DFT results

At the hybrid DFT (HSE06) level, U2Np3NbN6 in C2/m shows a calculated bandgap of 0.00 eV. Experiment gives Yb on Si (amorphous) a Schottky barrier for holes of 0.97 eV (film, hydrogenated a-Si:H, slightly B-doped p-type, approximate value, diode quality factor 1.32). At the r2SCAN with HSE06 band edges level, the ytterbium/silicon(111) contact shows a φ_Bn of 0.327 eV and a φ_Bp of 0.792 eV. According to DFT (r2SCAN), Al₄AuAg₃Ca₂ in #115 has a N(E_F) of 0.41 per eV per atom. According to DFT (r2SCAN), BiVO4 in Pbcn (at 300 K) has a heat-carrier mean free path (median) of 1.2 nm, a thermal-conductivity-weighted median phonon group velocity of 1.9 km/s and a median relaxation time τ of the heat carriers of 0.82 ps.